First-principles data

[DFT (r2SCAN)] Ag3F8 (space group P21/c, monoclinic): electron effective mass = 7.90 m_e
[DFT (r2SCAN)] Li14P2O3N6 (space group P-3, trigonal), T/K = 300: lattice thermal conductivity within one 100 nm grain (a) = 5.8 W/(m K), lattice thermal conductivity within one 100 nm grain (b) = 5.8 W/(m K), lattice thermal conductivity within one 100 nm grain (c) = 5.1 W/(m K)
[r²SCAN + SOC] Cu2GaAlS4 (space group I-4, tetragonal), n-type carriers: highest power factor over relaxation time (300 K) = 3.5 ×10¹⁰ W/(m K² s), highest power factor over relaxation time (600 K) = 13 ×10¹⁰ W/(m K² s), highest power factor over relaxation time (900 K) = 28 ×10¹⁰ W/(m K² s)
[r²SCAN+rVV10] Y4NiTeSe2 (space group P2/m): formation energy = -1.46 eV/atom
[DFT (r2SCAN)] BaBr2F8 (space group I-4): electrons per atom (filled shells, Ba 5p) = 6.0, band centre from the valence band top (filled shells, Ba 5p) = -9.99 eV, electrons per atom (filled shells, Br 4p) = 3.3, band centre from the valence band top (filled shells, Br 4p) = -3.84 eV, electrons per atom (filled shells, F 2p) = 5.5, band centre from the valence band top (filled shells, F 2p) = -3.03 eV
[r²SCAN + SOC] double perovskite Sr2YSbO6, valence-band holes (remark: The holes are so heavy that they may hop rather than move in bands, which the calculation assumes): highest power factor over relaxation time (300 K) = 15 ×10¹⁰ W/(m K² s), highest power factor over relaxation time (900 K) = 21 ×10¹⁰ W/(m K² s)
[HSE06 + SOC] calcium pyrovanadate (Ca2V2O7) (space group C2/m, monoclinic), n-type carriers: highest power factor over relaxation time (300 K) = 12 ×10¹⁰ W/(m K² s), highest power factor over relaxation time (600 K) = 19 ×10¹⁰ W/(m K² s), highest power factor over relaxation time (900 K) = 19 ×10¹⁰ W/(m K² s)
[r²SCAN shifted to the HSE06 gap] BaCaPtO3 (space group C2/m, monoclinic): refractive index at 589 nm (along c) = 2.36, refractive index at 589 nm (perpendicular to the bc plane) = 2.41, refractive index at 589 nm (along b) = 2.59
[HSE12s] TaNbW6 (space group Imm2, orthorhombic), (100)-oriented surface, 7.9 Å thin film: work function = 4.11 eV
[GFN1-xTB (tight binding)] GaAl4NAs4 (space group Imm2, orthorhombic), at p = 6 GPa: lowest optical phonon at the zone centre (negative if imaginary) = -32.76 cm⁻¹
[DFT (r2SCAN)] Hf3TiRh4Si4 (space group Pm): volume = 15.3 Å³/atom
[PET-OMAD-S (machine-learned potential)] LaPdGaSi (space group R3m, rhombohedral) (remark: without LO-TO splitting): highest zone-center phonon = 293 cm-1
[DFT (r2SCAN)] Mn6Fe7 (space group R-3m): mean Bader basin volume (Mn) = 13.0 Å³, mean Bader basin volume (Fe) = 12.8 Å³
[DFT (r2SCAN)] Fe4AgAl5 (space group P4/mmm, tetragonal): nearest neighbours (Fe–Al) = 2.48 Å, nearest neighbours (Ag–Al) = 2.79 Å
[HSE06+D3] Zn2SeS (space group P-4m2, tetragonal): formation energy = -0.89 eV/atom
[r²SCAN with HSE06 band edges] Al2Se3 (space group Cc), Ti on Al's site, site 4a at 0 0.07 0, in the growth that favours it most: formation energy with Fermi level in mid gap = 0.75 eV
[r²SCAN+rVV10] Ca2YTe3 (space group Immm): reflectance (450 nm) = 22 %, reflectance (550 nm) = 16 %, reflectance (633 nm) = 12 %, reflectance (650 nm) = 11 %
[r²SCAN+DMFT at 600 K with a fixed double counting, paramagnetic] VRu3Si2 (space group P4/nmm, tetragonal), double counting: fixed, bands: r2scan, kelvin: 600: paramagnet's gap by DMFT = 0.0 eV, paramagnet's largest lasting local moment along one axis by DMFT = 0.72 μB, largest instantaneous local moment along one axis by DMFT = 1.90 μB
[DFT (PBEsol)] ZrMg2Ga (space group I4/mmm, tetragonal), in the ZrIn2Ga lattice (remark: without LO-TO splitting): highest zone-center phonon = 297 cm-1
[r²SCAN+rVV10] Mg5Se4S (space group R-3m): shear modulus = 50 GPa, Young's modulus = 121 GPa
[DFT (r2SCAN)] Hf3NbC4 (space group Cmmm, orthorhombic): elastic constant (C44) = 198 GPa, elastic constant (C55) = 222 GPa, elastic constant (C66) = 198 GPa
[DFT (r2SCAN)] Al4Ge3 (space group I-4m2, tetragonal): density = 3.55 g/cm³, energy above competing phases = 70 meV/atom, cohesive energy = 3.64 eV/atom, states at Fermi level = 0.20 per eV per atom
[DFT (r2SCAN)] hafnium dioxide (HfO2) (space group Pbca, orthorhombic): strongest infrared line = 360 cm-1, strongest infrared line's intensity = 682 km/mol, total infrared intensity = 3131 km/mol, highest polar longitudinal frequency = 797 cm-1
[DFT (r2SCAN)] Ag2ZrAl (space group Fm-3m): electrons per atom (filled shells, Ag 4d) = 9.7, band centre from the Fermi level (filled shells, Ag 4d) = -5.93 eV, electrons per atom (filled shells, Zr 4d) = 3.2, band centre from the Fermi level (filled shells, Zr 4d) = -2.65 eV, electrons per atom (filled shells, Al 3p) = 2.8, band centre from the Fermi level (filled shells, Al 3p) = -3.28 eV